Calculated properties

cubic perovskite PbHfO3 was studied in PET-OMAD-S (machine-learned potential), where its unit cell volume equals 69.38 Å³ and its number of formula units Z equals 1.
Within vdW-DF-cx, the strontium zinc silicide SrZnSi [P63/mmc] is found to have a unit cell volume of 139.8 Å³ and a number of atoms in the cell of 6.